Calculated properties

Q: What does MACE-MPA-0 (machine-learned potential) give for rhombohedral Pd-Cu compound Pd₃Cu₂ (R-3m)?
A: The unit cell volume (hexagonal axes) is 213.6 Å³ and the number of formula units Z is 3.

Task: estimate the r²SCAN result for monoclinic NbVO₅ (niobium vanadium oxide) (Cm).
Answer: unit cell volume 182.9 Å³ and number of formula units Z 2

Task: estimate the r2SCAN+rVV10 result for monoclinic AlSe₂ (aluminum selenide) (C2/m).
Answer: unit cell volume (Z = 4) 268.5 Å³

Q: What does r²SCAN give for triclinic Ti₂TaN₂ (titanium tantalum nitride) (P-1)?
A: The unit cell volume (30 atoms) is 344.1 Å³ and the volume per atom is 11.47 Å³.

Q: What does PET-OMat-S (machine-learned potential) give for orthorhombic Ag₂CdSnSe₄ (silver cadmium tin selenide) (Ama2)?
A: The unit cell volume is 938.4 Å³ and the number of atoms in the cell is 32.

Q: What does r²SCAN give for AgPt3Au4Al8 (P1)?
A: The unit cell volume (Z = 1) is 265.5 Å³.

Task: estimate the WC result for trigonal InAlN₂ (indium aluminum nitride) (P3m1).
Answer: unit cell volume 51.60 Å³, number of formula units Z 1 and volume per atom 12.90 Å³

Q: What does r2SCAN+rVV10 give for PbBr2 (P-3m1)?
A: The unit cell volume (Z = 1) is 105.4 Å³.

Task: estimate the r2SCAN+U result for tetragonal Tl₂FeAlO₄ (thallium iron aluminum oxide) (I-4).
Answer: unit cell volume (Z = 2) 254.9 Å³ and volume per atom 15.93 Å³

Q: What does r²SCAN give for CaRh2O4 (Pnma)?
A: The unit cell volume is 303.0 Å³ and the number of atoms in the cell is 28.

Q: What does PET-OMAD-S (machine-learned potential) give for trigonal Be₃Zn₃Se₅Te (P3m1)?
A: The unit cell volume is 245.8 Å³ and the number of formula units Z is 1.

Q: What does r²SCAN give for monoclinic Ca₃IrO₅ (calcium iridium oxide) (C2/c)?
A: The unit cell volume (Z = 12) is 1375 Å³.

Q: What does GGA-PBEsol give for orthorhombic Ta-Mo-W compound Ta₆MoW₃ (Amm2)?
A: The unit cell volume (20 atoms) is 333.9 Å³.

Q: What does OFR2 give for cubic SrMg₃Ge₂ (strontium magnesium germanide) (Pn-3m)?
A: The unit cell volume is 308.5 Å³ and the number of formula units Z is 2.

Q: What does r²SCAN give for tetragonal Cr-Fe-Al compound Cr₄FeAl₅ (P4/mmm)?
A: The unit cell volume (Z = 1) is 136.1 Å³ and the volume per atom is 13.61 Å³.

Q: What does r²SCAN give for Bi2OCl2F2 (C2/m)?
A: The unit cell volume (28 atoms) is 560.3 Å³.

Task: estimate the PET-OMat-S+D3(BJ) (machine-learned potential) result for orthorhombic AsSbSe₃ (Pnma).
Answer: unit cell volume 501.4 Å³ and number of formula units Z 4

Task: estimate the rSCAN result for trigonal Ta₂MoWC₂ (tantalum molybdenum tungsten carbide) (P3m1).
Answer: unit cell volume 78.58 Å³, number of formula units Z 1 and volume per atom 13.10 Å³

Q: What does r²SCAN give for SrSc2Hf4S12 (C2/m)?
A: The unit cell volume (38 atoms) is 980.4 Å³.

Task: estimate the HSE result for α-NaFeO2-type SrHfN₂ (R-3m).
Answer: unit cell volume (hexagonal axes, 12 atoms) 169.5 Å³

Q: What does GGA-PBEsol give for orthorhombic SnGe₂Te₃ (Immm)?
A: The unit cell volume (12 atoms) is 328.5 Å³.

Task: estimate the GGA-PBE result for orthorhombic SnGe₃O₄ (Cmmm).
Answer: unit cell volume 229.4 Å³ and number of atoms in the cell 16

Task: estimate the GGA-PBEsol result for rocksalt CdS (Fm-3m).
Answer: unit cell volume 158.0 Å³ and number of formula units Z 4

Task: estimate the GGA-PBEsol result for monoclinic CaTl₂I₄ (calcium thallium iodide) (C2/m).
Answer: unit cell volume (14 atoms) 558.5 Å³ and volume per atom 39.89 Å³

Task: estimate the HISS result for tetragonal EuPtSn₂Si (europium platinum tin silicide) (I4mm).
Answer: unit cell volume 226.8 Å³ and number of formula units Z 2

Q: What does HSE give for trigonal GaAlN₂ (gallium aluminum nitride) (P3m1)?
A: The unit cell volume is 43.52 Å³, the number of formula units Z is 1 and the volume per atom is 10.88 Å³.

Task: estimate the GGA-PBE result for rhombohedral Ru₄Sn₃Si (ruthenium tin silicide) (R3).
Answer: unit cell volume (hexagonal axes, 24 atoms) 398.4 Å³ and volume per atom 16.60 Å³

Task: estimate the rVV10 result for CCl3F3Ge (C2/m).
Answer: unit cell volume (Z = 4) 676.3 Å³ and volume per atom 21.14 Å³

Q: What does PET-MAD-S 1.6 (machine-learned potential) give for tetragonal AgCuCdGeS₄ (I-4)?
A: The unit cell volume is 340.9 Å³, the number of formula units Z is 2 and the volume per atom is 21.31 Å³.

Task: estimate the r2SCAN+rVV10 result for triclinic C₁₇H₁₂N₂O (P-1).
Answer: unit cell volume 628.5 Å³ and number of formula units Z 2

Task: estimate the GGA-PBEsol result for rutile GeO₂ (P4₂/mnm).
Answer: unit cell volume 56.91 Å³ and number of formula units Z 2

Q: What does GGA-PBEsol give for rhombohedral K₄HgP₂ (potassium mercury phosphide) (R-3m)?
A: The unit cell volume (hexagonal axes) is 727.1 Å³ and the number of formula units Z is 3.